When the Mössbauer hyperfine parameters of 57Fe in orthorhombic Fe₄BaNaAs₄ [Cmmm, #65] is calculated with DFT (r2SCAN), the isomer shift against α-iron (Fe) is 0.34 mm/s, the quadrupole splitting (Fe) is 0.59 mm/s, the field gradient Vzz (Fe) is 3.14 ×10²¹ V/m², the field gradient's asymmetry (Fe) is 0.92 and the spin moment in atomic sphere (Fe) is 2.90 μB.